Computed values

DFT (PBEsol) run on Mg3ZnTe4 (space group P-43m), temperature: 300 finished: lattice thermal conductivity κ_l parallel to c at T = 300 K from Boltzmann transport calculations with the PBEsol functional = 8.32 W/mK